crystal & space group & method & result \\
\hline
Ti3WAl2 & P4/mmm & r2SCAN+SOC & volume of the unit cell 96.52 Å³; number of atoms in the cell 6 \\
fcc Co & - & PBEsol & volume of the unit cell 42.12 Å³; number of atoms in the cell 4 \\
intermetallic V6PtMg & Pm-3 & LDA & volume of the unit cell (Z = 1) 106.6 Å³ \\
barium silver oxide Ba3Ag2O5 & Immm & r²SCAN & volume of the unit cell (20 atoms) 352.2 Å³; volume per atom 17.61 Å³ \\
marcasite-type RuP2 & - & MS2 & volume of the unit cell (Z = 2) 86.76 Å³ \\
KAu4Sn2 & I4/mcm & PBE & volume of the unit cell (Z = 4) 689.2 Å³ \\
tantalum tungsten oxide Ta2WO7 & P-1 & r2SCAN+rVV10 & volume of the unit cell 465.2 Å³; number of formula units Z 4; volume per atom 11.63 Å³ \\
IrNi3Si8 & P4/mmm & LDA & volume of the unit cell (Z = 1) 160.1 Å³ \\
intermetallic Ir4Zn5 & I4/mmm & r²SCAN & volume of the unit cell (Z = 2) 247.6 Å³ \\
Hf2Nb4C3P3 & C2/c & r²SCAN & volume of the unit cell (48 atoms) 675.8 Å³ \\
CrO3 & Ama2 & PBE+D3(BJ) & volume of the unit cell (16 atoms) 233.1 Å³ \\
alpha-AgGaO2 & R-3m & BEEF-vdW & volume of the unit cell (hexagonal axes, Z = 3) 152.4 Å³ \\
intermetallic HfV2Ag2 & Cmcm & MACE-MPA-0 (machine-learned potential) & volume of the unit cell (Z = 4) 338.8 Å³ \\
La2Ru4Si3GeN2 & Amm2 & r²SCAN & volume of the unit cell 392.7 Å³; number of formula units Z 2 \\
InVI3 & R3c & r2SCAN+U+rVV10 & volume of the unit cell (hexagonal axes, 30 atoms) 1053 Å³ \\
BaPtS3 & P63/mmc & PBEsol & volume of the unit cell 227.7 Å³; number of formula units Z 2 \\
gold bismuth fluoride AuBiF4 & Cmmm & rev-vdW-DF2 & volume of the unit cell 231.8 Å³; number of atoms in the cell 12 \\
intermetallic Li6AuZn & Pm-3 & r²SCAN & volume of the unit cell (8 atoms) 128.2 Å³ \\
Mg4SiGe3N8 & P1 & PET-MAD-S 1.6 (machine-learned potential) & volume of the unit cell (16 atoms) 183.4 Å³ \\
intermetallic CaCuAu4Ga2 & R-3m & r²SCAN & volume of the unit cell (hexagonal axes, Z = 3) 444.7 Å³ \\
Ga2Al2SbPAs2 & Fmm2 & GFN1-xTB (tight binding) & volume of the unit cell 750.2 Å³; number of formula units Z 4 \\
lithium tantalum oxide LiTaO3 & Cmcm & r²SCAN & volume of the unit cell (Z = 8) 433.2 Å³ \\
VPt2 & Cmcm & r²SCAN & volume of the unit cell 173.7 Å³; number of formula units Z 4; volume per atom 14.48 Å³ \\
cesium potassium magnesium sulfide CsKMgS2 & P-4m2 & LDA & volume of the unit cell 146.3 Å³; number of atoms in the cell 5 \\